{"compound": "CaLa2Mg", "space_group": "#99", "method": "HISS", "computed band gap [eV]": 0.00}
{"compound": "Fe3Rh12Ir", "space_group": "#123", "method": "r²SCAN", "sizes of spin moments (with spin-orbit coupling, Fe) [μB]": 3.38, "net spin moment (with spin-orbit coupling) [μB per formula unit]": 4.11}
{"compound": "DyNi2In", "space_group": "#51", "method": "r2SCAN+rVV10", "width of the hyperbolic range of photon energy [eV]": 0.00, "chroma C*": 2, "lightness L*": 79, "redness a*": 1, "yellowness b*": 2, "least plasma energy over polarisations [eV]": 3.60}
{"compound": "TiMn2", "space_group": "#194", "system": "double counting: fixed, bands: pbesol, kelvin: 600", "method": "PBEsol+DMFT at 600 K with a fixed double counting, paramagnetic", "paramagnet's gap by DMFT [eV]": 0.0, "mass enhancement by DMFT": 1.90, "electronic heat capacity coefficient γ by DMFT, per formula unit [mJ/(mol K²)]": 25.3, "paramagnet's largest lasting local moment along one axis by DMFT [μB]": 1.00, "largest instantaneous local moment along one axis by DMFT [μB]": 2.34}